DFT results

cubic Rh5PtS8 (No. 216); r²SCAN; average volume per atom 17.0 Å3/atom
AuBeAs (P63mc); PET-MAD-S 1.6 (machine-learned potential); average volume per atom 17.5 Å3/atom